Crystal, Symmetry, Theory, Result
TlMgPuBr6, P-31c, r²SCAN+rVV10 shifted to the HSE06 gap, refractive index at 589 nm (E ⊥ c) 1.84; refractive index n in the crystallographic c direction at λ = 589 nm 1.81
Au2Tl2P2Se6, "C2/m, monoclinic", r²SCAN+rVV10 shifted to the HSE06 gap, 589 nm refractive index for polarization 17° off the c-axis 3.22; n(589 nm) at 14° from the a axis 3.35; refractive index at 589 nm for light polarized along b 3.38
C8H6Br4, P21/c, r²SCAN+rVV10 shifted to the HSE06 gap, 589 nm refractive index for polarization 3° off the c-axis 1.80; refractive index at 589 nm nearly normal to the bc plane 1.96; refractive index at 589 nm for light polarized along b 2.09
RhTl2F5, "C2/c, monoclinic", r²SCAN shifted to the HSE06 gap, n(589 nm) for E ⊥ bc 1.90; refractive index at 589 nm for light polarized along b 1.93; refractive index n in the crystallographic c direction at λ = 589 nm 2.03